Simulation summary

| Crystal | Symmetry | Method | Result |
|---|---|---|---|
| B₂LiRu₂ | P4/mbm | r2SCAN | Drude plasma frequency 3.72 eV; square root of the mean-square Fermi velocity 3.54 ×10⁵ m/s; product of resistivity and mean free path 14.3 ×10⁻¹⁶ Ω m²; minimum plasma energy ħω_p 3.56 eV; plasma frequency along the direction where it is highest 3.81 eV; product of bulk resistivity and mean free path (ρ_0λ) along the optimal axis 14.1 ×10⁻¹⁶ Ω m² |
| CaS₄Sc₃ | Cmmm | r2SCAN | Drude plasma frequency 4.70 eV; square root of the mean-square Fermi velocity 5.76 ×10⁵ m/s; product of resistivity and mean free path 13.7 ×10⁻¹⁶ Ω m²; minimum plasma energy ħω_p 4.59 eV; plasma frequency along the direction where it is highest 4.89 eV; product of bulk resistivity and mean free path (ρ_0λ) along the optimal axis 13.0 ×10⁻¹⁶ Ω m² |
| Fe₃Hf₂Si₄ | Cmce | r2SCAN | Drude plasma frequency 2.70 eV; square root of the mean-square Fermi velocity 3.11 ×10⁵ m/s; product of resistivity and mean free path 22.7 ×10⁻¹⁶ Ω m²; minimum plasma energy ħω_p 1.99 eV; plasma frequency along the direction where it is highest 3.29 eV; product of bulk resistivity and mean free path (ρ_0λ) along the optimal axis 16.1 ×10⁻¹⁶ Ω m² |
| ThTiSi3 | P63/mmc | r2SCAN | Drude plasma frequency 3.30 eV; square root of the mean-square Fermi velocity 3.84 ×10⁵ m/s; product of resistivity and mean free path 19.7 ×10⁻¹⁶ Ω m²; minimum plasma energy ħω_p 2.85 eV; plasma frequency along the direction where it is highest 4.06 eV; product of bulk resistivity and mean free path (ρ_0λ) along the optimal axis 13.6 ×10⁻¹⁶ Ω m² |
| CoLa₂Si₂ | C2/m | r2SCAN | Drude plasma frequency 1.60 eV; square root of the mean-square Fermi velocity 2.09 ×10⁵ m/s; product of resistivity and mean free path 43.8 ×10⁻¹⁶ Ω m²; minimum plasma energy ħω_p 1.54 eV; plasma frequency along the direction where it is highest 1.64 eV; product of bulk resistivity and mean free path (ρ_0λ) along the optimal axis 42.0 ×10⁻¹⁶ Ω m² |
| Bi₈Pd₃Sr₄ | P4̄m2 | r2SCAN+rVV10 | Drude plasma frequency 4.60 eV; square root of the mean-square Fermi velocity 6.44 ×10⁵ m/s; product of resistivity and mean free path 17.3 ×10⁻¹⁶ Ω m²; minimum plasma energy ħω_p 1.32 eV; plasma frequency along the direction where it is highest 5.56 eV; product of bulk resistivity and mean free path (ρ_0λ) along the optimal axis 12.1 ×10⁻¹⁶ Ω m² |
| Ba₃CaGa₃ | P6₃/mmc | r2SCAN | Drude plasma frequency 1.82 eV; square root of the mean-square Fermi velocity 2.68 ×10⁵ m/s; product of resistivity and mean free path 42.1 ×10⁻¹⁶ Ω m²; minimum plasma energy ħω_p 1.66 eV; plasma frequency along the direction where it is highest 1.89 eV; product of bulk resistivity and mean free path (ρ_0λ) along the optimal axis 38.4 ×10⁻¹⁶ Ω m² |
| EuLa₂Pb₃Pt₂Rh | Amm2 | r2SCAN | Drude plasma frequency 2.48 eV; square root of the mean-square Fermi velocity 2.99 ×10⁵ m/s; product of resistivity and mean free path 26.1 ×10⁻¹⁶ Ω m²; minimum plasma energy ħω_p 1.90 eV; plasma frequency along the direction where it is highest 3.34 eV; product of bulk resistivity and mean free path (ρ_0λ) along the optimal axis 14.8 ×10⁻¹⁶ Ω m² |
| Au₂PdZn₄ | Cmmm | r2SCAN | Drude plasma frequency 6.82 eV; square root of the mean-square Fermi velocity 9.61 ×10⁵ m/s; product of resistivity and mean free path 10.9 ×10⁻¹⁶ Ω m²; minimum plasma energy ħω_p 6.40 eV; plasma frequency along the direction where it is highest 7.02 eV; product of bulk resistivity and mean free path (ρ_0λ) along the optimal axis 10.4 ×10⁻¹⁶ Ω m² |
| BaGe₂Rh₂ | P2₁/c | r2SCAN | Drude plasma frequency 2.22 eV; square root of the mean-square Fermi velocity 3.46 ×10⁵ m/s; product of resistivity and mean free path 36.3 ×10⁻¹⁶ Ω m²; minimum plasma energy ħω_p 1.47 eV; plasma frequency along the direction where it is highest 3.17 eV; product of bulk resistivity and mean free path (ρ_0λ) along the optimal axis 18.8 ×10⁻¹⁶ Ω m² |
| Cs₂F₆RbZn | Fm3̄m | r2SCAN | Drude plasma frequency 1.13 eV; square root of the mean-square Fermi velocity 1.21 ×10⁵ m/s; product of resistivity and mean free path 48.1 ×10⁻¹⁶ Ω m²; current spin polarization -100 % |
| Ti2Zn3In3 | Pmmm | r2SCAN | Drude plasma frequency 4.47 eV; square root of the mean-square Fermi velocity 6.20 ×10⁵ m/s; product of resistivity and mean free path 16.5 ×10⁻¹⁶ Ω m²; minimum plasma energy ħω_p 4.27 eV; plasma frequency along the direction where it is highest 4.61 eV; product of bulk resistivity and mean free path (ρ_0λ) along the optimal axis 14.8 ×10⁻¹⁶ Ω m² |